In0.625Ga0.375As0.875Sb0.125/AlAs0.8125Sb0.1875 on InP(110) | HSE06 + spin-orbit coupling | electron barrier from the first layer into the second: 0.809 eV | hole barrier from the first layer into the second: 0.437 eV | theoretical first layer's gap: 0.357 eV | theoretical second layer's gap: 1.603 eV
ordered RbZnAs0.5P0.5 [P-6m2], antisite phosphorus on the zinc sublattice, site 1c at 1/3 2/3 0, in the growth that favours it most | r2SCAN+rVV10 with HSE06 band edges (remark: further charges may be stable) | formation energy with Fermi level in mid gap: 1.47 eV